At the r2SCAN level, the (101) face of AgHg₂AlSe₄ (space group I4̄, No. 82) (remark: may be polar) shows a surface formation energy of 0.31 J/m^2.